crystal	symmetry	theory	unit-cell volume (hexagonal axes, 24 atoms) [Å³]	volume per atom [Å³]
Sn4S3Te	#166	PET-OMAD-S (machine-learned potential)	607.4	25.31